DFT results

r²SCAN gives La3RuAg2 (Immm) a resistivity–mean free path product along the worst axis of 21.4 ×10⁻¹⁶ Ω m². r²SCAN shifted to the HSE06 gap gives spodiosite-type Ca2(PO4)Cl a n (E ∥ a, λ = 589 nm) of 1.71, a refractive index along the b axis at 589 nm of 1.70 and an index of refraction along c at a wavelength of 589 nm of 1.72. When it is measured, the refractive index is 1.67 (at 589 nm, greatest principal value) and the refractive index is 1.665 (chlor-spodiosite, at 589 nm, middle principal value). MACE-MPA-0 (machine-learned potential) predicts that Cs2CuIrBr6 (Fm-3m, No. 225) (remark: without LO-TO splitting) has a highest phonon wavenumber at q = 0 (without LO–TO splitting) of 167 cm-1. r²SCAN+rVV10 predicts that amorphous As27Se43S30 (remark: a learned potential made the glass; this method failed its lab check; its conductivities tend to be low) has an Allen–Feldman κ at 600 K of 0.147 W/(m·K). PET-OMAD-S (machine-learned potential) gives Ba8Sr6Ir (R-3, No. 148) (remark: without LO-TO splitting) a highest phonon wavenumber at q = 0 (without LO–TO splitting) of 114 cm-1. r²SCAN predicts that Y4RuPd3 (P4/mmm, No. 123) has an Y 4d orbital occupancy per atom of 2.0, a DOS-weighted average of E − EF over occupied Y 4d states of -2.35 eV, a Ru 4d orbital occupancy per atom of 7.5, a DOS-weighted average of E − EF over occupied Ru 4d states of -1.77 eV, a Pd 4d orbital occupancy per atom of 9.3 and a DOS-weighted average of E − EF over occupied Pd 4d states of -3.42 eV. AM05 gives a Pd substitutional on Ag in CaAg2O4 (I4_1/a, No. 88) (1/8 substitution) (remark: doubtful: it includes the strain energy of another functional's geometry) a substitution energy of -0.63 eV. r²SCAN gives rock-salt calcium sulfide (Fm-3m, No. 225) a rate of change of band-gap energy with temperature at room temperature of -0.23 meV/K, a zero-point renormalisation (ZPR) of Eg of -133 meV, a ΔEg at room temperature relative to the static-lattice gap of -163 meV, a band gap shift ΔEg at room temperature relative to 0 K of -30 meV and a mean optical dielectric constant of 4.60.